Simulation summary

* Rb3Ag2HAs4O14 (P-1): r2SCAN meta-GGA energy offset ΔE to the next same-spin valence band 0.00 eV
* GdHIF (R-3m): r2SCAN+rVV10 energy offset ΔE to the next same-spin valence band 0.00 eV
* SrMoO3 (Ibam): r2SCAN+U energy offset ΔE to the next same-spin valence band 0.00 eV
* K3Mn2I2Cl5 (I4/mmm): r2SCAN+U+rVV10 energy offset ΔE to the next same-spin valence band 0.00 eV
* Cu3As4O6F6 (Cm): r2SCAN meta-GGA energy offset ΔE to the next same-spin valence band 0.28 eV
* UTa3O10 (Fddd): r2SCAN+U energy offset ΔE to the next same-spin valence band 0.00 eV, absolute energy difference between the majority- and minority-spin VBMs 1.21 eV
* AgRuF6 (R-3): r2SCAN meta-GGA energy offset ΔE to the next same-spin valence band 0.00 eV
* Cs2Cu2P6O18·8H2O (P-1): r2SCAN meta-GGA energy offset ΔE to the next same-spin valence band 0.12 eV, absolute energy difference between the majority- and minority-spin VBMs 0.56 eV
* Ag2FeAlO4 (P-3m1): r2SCAN+U energy offset ΔE to the next same-spin valence band 0.00 eV
* NaCuRhF6 (P4_2nm): r2SCAN meta-GGA energy offset ΔE to the next same-spin valence band 0.00 eV
* Cs2RbNpF8 (I-4m2): r2SCAN meta-GGA energy offset ΔE to the next same-spin valence band 0.00 eV, absolute energy difference between the majority- and minority-spin VBMs 1.67 eV
* Rb3WF8 (Cmc21): r2SCAN+U energy offset ΔE to the next same-spin valence band 0.00 eV, absolute energy difference between the majority- and minority-spin VBMs 1.18 eV
* C5H4CuO4 (P4_12_12): r2SCAN+rVV10 energy offset ΔE to the next same-spin valence band 0.03 eV
* IrVI6 (P-31m): r2SCAN+U+rVV10 energy offset ΔE to the next same-spin valence band 0.00 eV
* Li4CoPoO6 (C2): r2SCAN+U energy offset ΔE to the next same-spin valence band 0.16 eV
* Sr2MgIrO6 (Fm-3m): r2SCAN meta-GGA energy offset ΔE to the next same-spin valence band 0.36 eV
* PaPuO4 (R-3m): r2SCAN meta-GGA energy offset ΔE to the next same-spin valence band 0.00 eV
* BaSr7Mn3Ti5O24 (Cm): r2SCAN+U energy offset ΔE to the next same-spin valence band 0.00 eV